With r2SCAN+rVV10, we obtain for CuInSi$_2$As$_4$ (I$\bar{4}$, tetragonal) a conventional cell volume of 352.2 Å³ and a number of formula units Z of 2.

With GGA-PBEsol, we obtain for TaRhNi$_2$ (P4/mmm, tetragonal) a unit-cell volume of 50.93 Å³ and a number of formula units Z of 1.

Calculations on V2AuGe (P1) with r²SCAN yield a cell volume V of 1092 Å³, a number of atoms in the cell of 72 and a volume per atom of 15.17 Å³.

With r²SCAN, we obtain for HoOs$_2$B$_2$ (Fddd, orthorhombic) a conventional cell volume of 577.6 Å³ and a number of atoms in the cell of 40.

With SevenNet-l3i5+D3(BJ) (machine-learned potential), we obtain for PbCaZr$_2$O$_6$ (I$\bar{4}$2m, tetragonal) a unit cell volume of 276.2 Å³ and a number of formula units Z of 2.

With r²SCAN, we obtain for LiInGeO4 (Pnma) a conventional cell volume (Z = 4) of 326.8 Å³.

With GGA-PBEsol, we obtain for HfAu2Zn (Fm-3m) a volume of the conventional unit cell of 274.3 Å³ and a number of formula units Z of 4.

Calculations on ZrCuAl$_2$ (P4/mmm, tetragonal) with r²SCAN yield a unit cell volume (Z = 1) of 64.85 Å³ and a volume per atom of 16.21 Å³.

With RPBE, we obtain for hcp Ho (P63/mmc) a unit-cell volume (2 atoms) of 65.62 Å³.

Calculations on Na$_3$MnCr$_2$S$_6$ (C2/m, monoclinic) with r²SCAN yield a volume of the unit cell (Z = 2) of 434.2 Å³.

Calculations on BiCu$_2$O$_4$ (I4$_1$/a, tetragonal) with r2SCAN+rVV10 yield a unit-cell volume (Z = 4) of 320.6 Å³.

With GGA-PBE, we obtain for Chevrel-phase LaMo$_6$Se$_8$ a unit cell volume (hexagonal axes) of 959.8 Å³ and a number of atoms in the cell of 45.

With r2SCAN+rVV10, we obtain for calcite-type InBO$_3$ (R$\bar{3}$c, rhombohedral) a unit cell volume (hexagonal axes) of 312.0 Å³ and a number of formula units Z of 6.

With r2SCAN+rVV10, we obtain for GeWSSe3 (Pm) a volume of the conventional unit cell (Z = 1) of 133.8 Å³ and a volume per atom of 22.30 Å³.

Calculations on GeSiC$_2$ (P$\bar{4}$m2, tetragonal) with GGA-PBE yield a unit cell volume (4 atoms) of 45.39 Å³.

Calculations on Mg2SSe (R3m) with MACE-MPA-0 (machine-learned potential) yield a conventional cell volume (hexagonal axes) of 302.9 Å³ and a number of atoms in the cell of 12.

Calculations on Hf$_6$AlP$_2$ (P$\bar{6}$, hexagonal) with r2SCAN+rVV10 yield a unit-cell volume of 165.8 Å³ and a number of atoms in the cell of 9.

With r²SCAN, we obtain for Sr$_2$PdCuP$_2$ (P$\bar{6}$m2, hexagonal) a unit cell volume (Z = 1) of 128.4 Å³.

Calculations on La2In3N5 (Cmc21) with r²SCAN yield a cell volume (Z = 4) of 679.2 Å³ and a volume per atom of 16.98 Å³.

Calculations on NiAs-type RhBi with GGA-PBEsol yield a cell volume of 82.56 Å³, a number of atoms in the cell of 4 and a volume per atom of 20.64 Å³.

Calculations on V3Ta5 (P4/mmm) with GGA-PBEsol yield a unit cell volume (8 atoms) of 127.4 Å³.

With revPBE, we obtain for Ag$_2$TaNbO$_6$ (Amm2, orthorhombic) a unit cell volume of 366.7 Å³ and a number of formula units Z of 2.

With HSE, we obtain for t-ZrO$_2$ a unit cell volume of 67.02 Å³ and a number of atoms in the cell of 6.

With r²SCAN, we obtain for Hf$_2$TiNi$_4$Ge$_4$ (Immm, orthorhombic) a cell volume V of 316.7 Å³ and a number of formula units Z of 2.

Calculations on C15 CePt$_2$ with r2SCAN0 yield a volume of the unit cell (24 atoms) of 464.9 Å³.

With r2SCAN+U, we obtain for PbCu$_7$W$_8$O$_{32}$ (C2, monoclinic) a volume of the conventional unit cell of 1096 Å³, a number of formula units Z of 2 and a volume per atom of 11.42 Å³.

With r²SCAN, we obtain for Na2GdCl5 (Pnma) a volume of the unit cell of 759.4 Å³ and a number of formula units Z of 4.

With r2SCAN+D3(BJ), we obtain for Hf$_3$S$_2$Se$_3$Te (Cm, monoclinic) a unit cell volume (Z = 2) of 460.5 Å³.

Calculations on WNbS$_2$Se$_2$ (Amm2, orthorhombic) with rVV10 yield a unit-cell volume of 248.1 Å³, a number of atoms in the cell of 12 and a volume per atom of 20.68 Å³.

Calculations on RbInTe$_2$ (I4/mcm, tetragonal) with r²SCAN yield a volume of the unit cell of 598.4 Å³ and a number of formula units Z of 4.

With r2SCAN+U, we obtain for Sr$_2$HfTiO$_6$ (P2$_1$/c, monoclinic) a conventional cell volume (20 atoms) of 256.0 Å³.

Calculations on GeSb$_2$Se$_4$ (R$\bar{3}$m, rhombohedral) with PET-OMAD-S (machine-learned potential) (remark: doubtful: it relaxed to a cell whose proportions differ from the given one's by over 8%) yield a volume of the conventional unit cell (hexagonal axes, Z = 3) of 496.3 Å³.